DFT results

[r2SCAN+D3(BJ)-ATM+SOC] InCuPdTi (F-43m): unit cell volume = 248.6 Å³, number of formula units Z = 4, volume per atom = 15.54 Å³
[B1WC] AlInB2P4 (I-42m): unit cell volume = 262.6 Å³, number of formula units Z = 2